Calculated properties

formula, symmetry, case, functional, result
LaCoC₂, "P4₁, #76", "point defect Al_Co, Al doping level: 12.5%", GAM, calculated ε(lowest unoccupied) − ε(highest occupied) 0.000 eV
In₃Ga₅TeSe₇, "P3m1, #156", "point defect Al_Ga (site 3 of 5), 1 of 15 replaced", rVV10, calculated ε(lowest unoccupied) − ε(highest occupied) 0.000 eV
scheelite-type CaMoO4, I41/a, "Lu substituting for Mo, 25% Lu", HISS, calculated ε(lowest unoccupied) − ε(highest occupied) 0.810 eV; total spin moment ms of the cell 3 Bohr magnetons; max. atomic spin moment ms 0.860 Bohr magnetons
Mg₂TaN₃, "C2/c, #15", "point defect Si_N (next to 3 Mg and 2 Ta), 1 of 24 replaced", DD-PBE0, calculated ε(lowest unoccupied) − ε(highest occupied) 1.112 eV; total spin moment ms of the cell 1 Bohr magnetons; max. atomic spin moment ms 0.116 Bohr magnetons
TaNb₅As₂P₄, "P1, #1", -, LDA, calculated ε(lowest unoccupied) − ε(highest occupied) 0.000 eV